Task: estimate the GGA-PBEsol result for Ga$_2$AlP$_2$As (space group P$\bar{3}$m1, no. 164) (constrained to the In$_2$AlP$_2$As lattice).
Answer: density of states within about 0.2 eV of the Fermi level 0.498 states/eV per atom

Q: What does GGA-PBEsol give for NaRhSe$_2$ (space group P$\bar{3}$m1, no. 164) (remark: doubtful: two programs disagree under PBEsol)?
A: The lowest optical phonon at the zone centre (negative if imaginary) is 132.1 cm⁻¹.

Q: What does r2SCAN with HSE06 band edges give for Al$_2$O$_3$ with an Au$_3$Ba overlayer (remark: a learned potential made the glass; doubtful)?
A: The hole barrier is 4.91 eV.

Q: What does r²SCAN give for the 193Ir Mössbauer spectrum of Sc2Ir5Si3 (space group Cmc21)?
A: The mean isomer shift against Ir metal is -0.08 mm/s.